Computed values

compound & symmetry & functional & result \\
\hline
Mn2FeMoO6 & P1 & r2SCAN+U & hole effective mass at 25 degrees from the crystallographic c direction 2.3 mₑ; hole effective mass m_h* at 29° from [010] 3.8 mₑ; m* of holes at 36° from the normal to (100) 10 mₑ \\
Y2TiSnO7 & Imma & r²SCAN & hole effective mass along [001] 1.1 mₑ; hole effective mass along b 1.2 mₑ; hole effective mass along [100] 1.6 mₑ \\
SrZnOS & P63mc & r²SCAN & in-plane (ab) hole effective mass 1.5 mₑ; hole effective mass along [001] 1.4 mₑ \\
K2(SH)(SeH) & Pm & r²SCAN & hole mass 23° off [10−1] 1.8 mₑ; hole effective mass along b 1.9 mₑ; hole effective mass along [101] 2.0 mₑ \\
AuSbSe3 & C2/m & r2SCAN+rVV10 & hole effective mass at 9 degrees from the crystallographic c direction 0.23 mₑ; hole effective mass along b 0.60 mₑ; m* of holes at 9° from the normal to (100) 1.4 mₑ \\
ordered Mg0.5Zn0.5Se & Pna21 & r2SCAN+rVV10 & hole effective mass along [100] 1.3 mₑ; hole effective mass along b 1.4 mₑ; hole effective mass along [001] 1.5 mₑ \\
FeTiWO6 & P42nm & r2SCAN+U & hole effective mass along [001] 8.0 mₑ \\
K2Mg3H8 & C2/m & r²SCAN & hole effective mass along b 0.97 mₑ; hole eff. mass (8° from a) 2.6 mₑ; hole effective mass m_h* at 8° from the (001) normal 10 mₑ \\